CuAlSi2As4 (space group I-4) was studied in hybrid DFT (HSE06), where its unit cell volume (16 atoms) equals 338.4 Å³.
Within DFT-PBEsol, YRuSi (space group P-6m2) is found to have a unit cell volume of 56.30 Å³, a number of formula units Z of 1 and a volume per atom of 18.77 Å³.
Within DFT (r2SCAN), Cs₄KBr₅ (space group R3̄m) is found to have a unit cell volume (hexagonal axes) of 1384 Å³ and a number of formula units Z of 3.
Nb₄Mo₃Pt (space group Pmmm) was studied in r2SCAN+SOC, where its cell volume V equals 133.5 Å³, its number of formula units Z equals 1 and its volume per atom equals 16.68 Å³.
Within DFT (r2SCAN), CsNaZnO2 (space group C2/c) is found to have a unit cell volume (Z = 4) of 330.6 Å³.
MgTaPt₂ (space group Pmm2) was studied in DFT (r2SCAN), where its unit cell volume equals 64.36 Å³ and its number of formula units Z equals 1.
NaAuTeSe₂ (space group C2/c) was studied in PET-OMat-S+D3(BJ) (machine-learned potential), where its cell volume V (Z = 4) equals 515.6 Å³ and its volume per atom equals 25.78 Å³.
Within BLYP, TlCr₅Se₈ (space group C2/m) is found to have a cell volume V (Z = 2) of 656.3 Å³.
Within DFT (r2SCAN), Li₃BaHoO₄ (space group P4̄2m) is found to have a unit cell volume of 136.0 Å³ and a number of formula units Z of 1.
Within SCAN+rVV10, InSiCN (space group P3m1) is found to have a cell volume of 50.04 Å³ and a number of atoms in the cell of 4.
Within DFT-PBEsol, ScInSi₂O₇ (space group Imma) is found to have a conventional cell volume of 412.5 Å³ and a number of atoms in the cell of 44.
Within SevenNet-l3i5 (machine-learned potential), HfZr₅Ti₄Si₆ (space group Amm2) is found to have a unit cell volume of 561.6 Å³ and a number of formula units Z of 2.
Within hybrid DFT (HSE06), Ca₂YN₂ (space group C2/m) is found to have a unit-cell volume of 199.5 Å³, a number of atoms in the cell of 10 and a volume per atom of 19.95 Å³.
MgHg₂Te₃ (space group Cc) was studied in r2SCAN+rVV10, where its conventional cell volume equals 823.4 Å³ and its number of formula units Z equals 4.
Within hybrid DFT (HSE06), Na₂AlScTe₄ (space group P2/m) is found to have a unit-cell volume of 224.9 Å³ and a number of formula units Z of 1.
IAtCl₂ (space group P1̄) was studied in r2SCAN+D3(BJ), where its cell volume (Z = 2) equals 284.9 Å³.